Simulation summary

Crystal	Space group	Case	Theory	Density of states within about 0.2 eV of the Fermi level [states/eV per atom]	Energy relative to the unstrained cell [meV/atom]	Uniaxial stress, positive in tension [GPa]
Sr$_{2}$WTiO$_{6}$	C2/m	-0.8% uniaxial strain along [100]	HSE06	0.240	0.590	-1.950